- Rb3CePr2S6 in C2/m: r2SCAN+rVV10 me* (DOS) 1.1 m_0, NC (300 K) 2.7e+19 cm⁻³, ΔE to next CB (same spin) 0.19 eV, energy of the opposite-spin conduction band minimum above the CBM 0.05 eV, mh* (DOS) 19 m_0, effective density of states at the valence band edge at room temperature 2e+21 cm⁻³
- CaAl2Si2O8 in P-3c1: DFT-r2SCAN me* (DOS) 0.47 m_0, NC (300 K) 8.2e+18 cm⁻³, energy separation between the two lowest conduction bands 0.57 eV, hole effective mass mp* 3.0 m_0, mh* (DOS) 5.1 m_0, effective density of states at the valence band edge at room temperature 2.9e+20 cm⁻³
- ZnPtF6 in R-3: DFT-r2SCAN me* (DOS) 6.2 m_0, NC (300 K) 3.9e+20 cm⁻³, energy separation between the two lowest conduction bands 0.44 eV, hole effective mass mp* 3.9 m_0, mh* (DOS) 8.3 m_0, effective density of states at the valence band edge at room temperature 6e+20 cm⁻³
- SrCa2O3 in P-3m1: DFT-r2SCAN me* (DOS) 1.3 m_0, NC (300 K) 3.7e+19 cm⁻³, energy separation between the two lowest conduction bands 2.04 eV, hole effective mass mp* 1.5 m_0, mh* (DOS) 2.6 m_0, effective density of states at the valence band edge at room temperature 1e+20 cm⁻³
- Ce2SnAt2 in R-3m: r2SCAN+rVV10 me* (DOS) 2.5 m_0, NC (300 K) 1e+20 cm⁻³, ΔE to next CB (same spin) 0.00 eV, mh* (DOS) 25 m_0, effective density of states at the valence band edge at room temperature 3.2e+21 cm⁻³, ΔE to next VB (same spin) 0.00 eV
- Sb2Te3 in C2/m: r2SCAN+rVV10 me* (DOS) 0.36 m_0, NC (300 K) 5.5e+18 cm⁻³, energy separation between the two lowest conduction bands 0.40 eV, hole effective mass mp* 0.18 m_0, mh* (DOS) 0.40 m_0, effective density of states at the valence band edge at room temperature 6.3e+18 cm⁻³; vs expt.: Sb2Te3 (R-3m): hole mass = 0.34 m_e (lower valence band, pocket principal axis m2)
- InS in R-3m: DFT-r2SCAN me* (DOS) 0.52 m_0, NC (300 K) 9.4e+18 cm⁻³, energy separation between the two lowest conduction bands 1.53 eV, hole effective mass mp* 0.32 m_0, mh* (DOS) 1.2 m_0, effective density of states at the valence band edge at room temperature 3.4e+19 cm⁻³
- CrMoO4 in I41md: r2SCAN+U me* (DOS) 3.0 m_0, NC (300 K) 1.3e+20 cm⁻³, ΔE to next CB (same spin) 0.26 eV, energy of the opposite-spin conduction band minimum above the CBM 0.85 eV, hole effective mass mp* 1.8 m_0, mh* (DOS) 1.7 m_0
- pyrite-type SnO2 in Pa-3: DFT-r2SCAN me* (DOS) 0.18 m_0, NC (300 K) 1.9e+18 cm⁻³, hole effective mass mp* 2.9 m_0, mh* (DOS) 15 m_0, effective density of states at the valence band edge at room temperature 1.5e+21 cm⁻³, energy separation between the two highest valence bands 0.00 eV
- In2GeI8 in C2/m: r2SCAN+rVV10 me* (DOS) 0.67 m_0, NC (300 K) 1.4e+19 cm⁻³, energy separation between the two lowest conduction bands 0.37 eV, hole effective mass mp* 1.4 m_0, mh* (DOS) 1.9 m_0, effective density of states at the valence band edge at room temperature 6.8e+19 cm⁻³
- Y2CuO4 in I4/mmm: DFT-r2SCAN me* (DOS) 2.5 m_0, NC (300 K) 1e+20 cm⁻³, ΔE to next CB (same spin) 4.38 eV, hole effective mass mp* 0.48 m_0, mh* (DOS) 2.7 m_0, effective density of states at the valence band edge at room temperature 1.1e+20 cm⁻³
- Li3Ce2AgS6 in C2/m: DFT-r2SCAN me* (DOS) 35 m_0, NC (300 K) 5.1e+21 cm⁻³, energy separation between the two lowest conduction bands 0.00 eV, hole effective mass mp* 0.86 m_0, mh* (DOS) 2.3 m_0, effective density of states at the valence band edge at room temperature 8.9e+19 cm⁻³